Calculated properties

Ba₄SbI₅ (space group C2/m) by HSE06 => unit cell volume (Z = 2) 1045 Å³
Ba₃Fe₂GaO₉ (space group P3̄m1) by r²SCAN+U => unit cell volume (15 atoms) 186.4 Å³
YSb2Te (space group P4/nmm) by r²SCAN+rVV10 => unit cell volume (Z = 2) 230.2 Å³, volume per atom 28.78 Å³
Sc₃ReC₄ (space group Immm) by r2SCAN => unit cell volume 185.9 Å³, number of formula units Z 2
Bi₂In₄SeTe₈ (space group Cm) by r²SCAN+D3(BJ) => unit cell volume 963.2 Å³, number of formula units Z 2, volume per atom 32.11 Å³
YNiIn (space group C2/m) by r2SCAN => unit cell volume (Z = 4) 248.5 Å³
K₂FeGe₃Se₈ (space group P2₁) by HSEsol => unit cell volume 1612 Å³, number of atoms in the cell 56, volume per atom 28.78 Å³
ordered Ge₀.₂₅Si₀.₇₅ (space group P2/m) by Tersoff (force field) => unit cell volume (8 atoms) 165.1 Å³
KB₂C₄N (space group P1) by r²SCAN+rVV10 => unit cell volume 410.2 Å³, number of formula units Z 4, volume per atom 12.82 Å³
Sr₂Ag₂NiO₂Se₂ (space group I4/mmm) by CHGNet 0.3.0 (machine-learned potential) => unit cell volume 338.2 Å³, number of atoms in the cell 18, volume per atom 18.79 Å³
Y₄Ni₂RuI₂ (space group P3̄m1) by r²SCAN+rVV10 => unit cell volume (Z = 1) 225.0 Å³
Ho3YN4 (space group Pm-3m) by r2SCAN => unit cell volume 115.0 Å³, number of atoms in the cell 8, volume per atom 14.37 Å³
CuAgCd₂Ga₂Se₆ (space group P1) by HSE06 => unit cell volume (Z = 1) 304.7 Å³
K₃TaBi₂O₉ (space group P4/mmm) by PET-OMat-S (machine-learned potential) => unit cell volume (Z = 1) 221.3 Å³
AgMnF₆ (space group P1̄) by r2SCAN => unit cell volume (8 atoms) 101.3 Å³
ordered Zn₀.₅Cd₀.₅S (space group P4/mmm) by PET-MAD-S 1.6 (machine-learned potential) => unit cell volume 73.59 Å³, number of atoms in the cell 4
zinc-blende cadmium sulphide (space group F4̄3m) by AM05 => unit cell volume 201.0 Å³, number of atoms in the cell 8
BiCuSI₂ (space group P3m1) by r²SCAN+rVV10 => unit cell volume (5 atoms) 151.8 Å³
Cd₂ZnS₃ (space group Pmn2₁) by PET-OMat-S (machine-learned potential) => unit cell volume (Z = 2) 288.2 Å³, volume per atom 24.02 Å³
La₂SbSe (space group C2/m) by PBEsol => unit cell volume 244.8 Å³, number of atoms in the cell 8
HfTiSe2S2 (space group P3m1) by PBE+D3(BJ) => unit cell volume 126.9 Å³, number of atoms in the cell 6
InGaPSb (space group Pmm2) by PBE+D3(BJ) => unit cell volume 109.3 Å³, number of atoms in the cell 4, volume per atom 27.33 Å³
Ni₂BeSi (space group Fm3̄m) by r2SCAN => unit cell volume (16 atoms) 156.6 Å³
Cs₄AgCl₅ (space group Amm2) by r²SCAN+rVV10 => unit cell volume 1282 Å³, number of atoms in the cell 40